Calculated properties

## tetragonal CuHgCdInTe₄ in I4̄, tetragonal, temperature: 600, bands: hse06, carriers: holes, doping: 19
AMSET without the carriers' screening of phonons (r²SCAN's bands fitted to HSE06's, with spin-orbit coupling) results
Seebeck coefficient with 10¹⁹ holes per cm³ at 600 K by AMSET: 356 μV/K
peak power factor with holes at 600 K by AMSET: 16.1 μW/(cm K²)
peak power factor with holes at 600 K by AMSET along the best axis: 16.3 μW/(cm K²)
ratio of the best axis's peak power factor with holes at 600 K by AMSET to the worst axis's at that doping: 1.0
peak figure of merit with holes at 600 K for an assumed lattice: 0.61